Task: estimate the r2SCAN result for cadmium substituting for indium paired with selenium substituting for phosphorus (CdIn–SeP) in InP.
Answer: E_rel (lowest found at r = 4.9 Å, q = 0, zero at the nearest pair) 0.25 eV

Q: What does r²SCAN+rVV10 with HSE06 band edges give for Pcca BiGaO3(001) on F-43m SiC(110)?
A: The VBM of the film relative to the substrate is -0.72 eV and the CBM of the film relative to the substrate is 0.00 eV.

Task: estimate the r2SCAN result for NdZn5 (P6/mmm).
Answer: ρ 7.57 g/cm3, formation energy with respect to competing phases -3 meV per atom and density of states at the Fermi level 0.32 per eV per atom

Task: estimate the r²SCAN+U result for Y2NiMnO6 (C2/m).
Answer: number of electrons in occupied 2p states per O atom 5.0 and centre of gravity of the occupied O 2p states with respect to the top of the valence band -3.14 eV

Q: What does rev-vdW-DF2 give for NbMo3Se2Te6 (P3m1)?
A: The average volume per atom is 24.7 Å³/atom.

Q: What does HSE06 + spin-orbit coupling give for hole transport in BaSrTiSe4 (P21/m)?
A: The maximum PF/τ at room temperature is 15 ×10¹⁰ W/(m K² s), the maximum PF/τ at 600 K is 29 ×10¹⁰ W/(m K² s) and the maximum PF/τ at 900 K is 35 ×10¹⁰ W/(m K² s).

Q: What does r²SCAN+U give for KHgCrF6 (P-31c)?
A: The Cr spin moment magnitude (with SOC) is 2.41 μB.

Q: What does r2SCAN give for Sc4RhInGa2 (R-3m)?
A: The ρλ along the worst axis is 18.8 ×10⁻¹⁶ Ω m².

Task: estimate the r2SCAN result for zircon-type LuVO4 (temperature: 600 K).
Answer: κL along a 3.3 W/m-K, lattice contribution to the b-axis thermal conductivity 3.3 W/m-K and κL,c 4.0 W/m-K

Q: What does r2SCAN give for TmCo6Ge6 (P6/mmm)?
A: The heat of formation is -0.21 eV per atom.

Q: What does r2SCAN give for Nb3CrRu2 (Cmmm)?
A: The electronic density of states at the Fermi level N(EF) is 0.48 per eV per atom.

Task: estimate the r²SCAN+rVV10 result for P-3m1 Ag2F(10-10) on P213 RhSi(100).
Answer: work per unit area to separate the interface into two free surfaces 1.66 J/m², d_min (film–substrate) 1.66 Å and CPD 0.469 eV